First-principles data

Compound  Symmetry  Theory  ⟨m_h*⟩ [m0]
Ag2Al2S3Se  C2, No. 5  r2SCAN+rVV10, averaged at 300 K  1.79
Be6Mg2Se5Te3  Pm, No. 6  r2SCAN+rVV10, without spin-orbit coupling, averaged at 300 K, over all directions  0.77